DFT results

According to r²SCAN+rVV10, gold(100) on a niobium arsenide (103) substrate, coincidence cell 3 has a work of separation per unit area of 1.88 J/m², a shortest nearest-neighbor distance across the interface of 2.51 Å and a Φ(Au) − Φ(NbAs) of 0.227 eV.